Calculated properties

Crystal	Space group	Method	Remark	Magnetic moment [μB/atom]
N7Th2U2	Fd-3m	DFT-r2SCAN	-	0.0
CoFeRhSi	F-43m	r2SCAN+rVV10	-	1.4
MnTe2 (manganese ditelluride)	P6_3/mmc	r2SCAN+rVV10	not the ground state	1.1
BaO5RuSn	Pbam	DFT-HSE06	-	0.0
Fe2NiPt	I-4m2	DFT-r2SCAN	-	1.8
Be2Cl8K3	R-3m	r2SCAN+rVV10	-	0.1
K5O4Ta	P4/nbm	DFT-r2SCAN	-	0.0
CaCu2PbSnTe4	F222	r2SCAN+rVV10	-	0.0
In5Mg7	C2/m	DFT-r2SCAN	-	0.0
MgTcF6	P-31c	DFT-r2SCAN	-	0.0
Al6Mg5O14	R3	DFT-r2SCAN	-	0.0
Ca2F6Mn	P-3m1	r2SCAN+U	-	0.0
Al7Co2Ga3Zr2	Pma2	DFT-r2SCAN	-	0.0
GdCuMnGe2	I-4m2	r2SCAN+SOC	-	2.2
Cu2Li2Te4Y	P-3m1	optB86b-vdW	-	0.0
Al6IrSm	P4/mmm	PBEsol+SOC	not the ground state	0.7